Pd$_2$CoSe$_2$ (space group Ibam)
functional: r²SCAN
ρλ along the worst axis: 30.9 ×10⁻¹⁶ Ω m²

Ru$_2$MgLa$_2$ (space group C2/c)
functional: r²SCAN
Mg quadrupolar coupling magnitude: 10.1 MHz
highest-frequency Mg NQR line: 2.73 MHz
EFG V$_{zz}$ (Ru): -12.3 ×10²¹ V/m²
η of the EFG at Ru: 0.80
Ru quadrupolar coupling magnitude: 136 MHz
highest-frequency Ru NQR line: 37.3 MHz

Pd$_2$NiB (space group Pmma)
functional: r²SCAN
nearest-neighbour Ni–B distance: 2.10 Å
nearest-neighbour Pd–B distance: 2.10 Å

Li4Y3ThS8 (space group R-3m)
functional: r²SCAN
absorption cross section per particle volume (C$_{abs}$/V) for a small sphere immersed in water, 400 to 700 nm: 0.72 μm²/μm³
absorption cross section per particle volume (C$_{abs}$/V) for a small sphere immersed in water, 700 to 1350 nm: 3.5 μm²/μm³

Bi$_2$Pt$_3$Se$_2$ (space group I2$_1$3), electrons in the conduction band
functional: r2SCAN + spin-orbit coupling
remark: The undoped crystal's own electrons and holes change the coefficient by 10 μV/K or more up to 10²¹ per cm³ at 300 K, up to 10²¹ at 600 K and up to 10²¹ at 900 K, and the second set's often at heavier doping and lower temperature too. Those values hang on the overlap, and on giving electrons and holes the same relaxation time. r2SCAN can close a real gap. HSE06 gives these bands no gap
thermoelectric power at 300 K and a carrier density of 1e+18 cm⁻³: -7 μV/K
thermoelectric power at 300 K and a carrier density of 1e+19 cm⁻³: -7 μV/K
thermoelectric power at 300 K and a carrier density of 1e+20 cm⁻³: -7 μV/K
thermoelectric power at 300 K and a carrier density of 1e+21 cm⁻³: -3 μV/K

Zn$_8$RhCa$_3$ (space group R3m)
functional: r²SCAN
Drude plasma energy ħΩ_p: 3.38 eV
RMS Fermi velocity: 4.37 ×10⁵ m/s
bulk resistivity × electron mean free path: 20.2 ×10⁻¹⁶ Ω m²
ω$_p$,min: 3.37 eV
largest intraband plasma frequency: 3.42 eV
ρλ along the most favorable axis: 20.2 ×10⁻¹⁶ Ω m²

Pr2(HPO3)3·H2O (space group P21/c), Mg on Pr's site, site 4e at 0.32 0.08 0.27
functional: DD-RSH-CAM
remark: further charges may be stable; 4f levels left out
acceptor level (0/-) above E$_v$: 2.37 eV
acceptor level (0/-) below E$_c$: 7.45 eV

Au$_7$Mg$_{12}$Ca$_2$ (space group P-6)
functional: r²SCAN
Fermi-level density of states: 0.40 per eV per atom

SrSb$_2$F$_{12}$ (space group P-1)
functional: r2SCAN + spin-orbit coupling
spin splitting of the valence band: 0.00 meV
valence-band linear Rashba/Dresselhaus spin-splitting coefficient: 0.00 eV Å
conduction band spin-splitting energy: 0.00 meV
spin-splitting strength α in the conduction band: 0.00 eV Å

Ga$_2$InGe (space group R-3m)
functional: r²SCAN
lightness (L*): 93
redness (a*): -1
CIELAB yellow-blue coordinate b*: -3
metric chroma C*$_{ab}$: 3

Sc8PtSn2 (space group C2/m)
functional: r²SCAN
nearest-neighbour Sc–Pt distance: 2.66 Å
nearest-neighbour Sc–Sn distance: 2.96 Å

K2GaI3 (space group Immm)
functional: r2SCAN+rVV10
electron effective mass m*: 0.43 m_e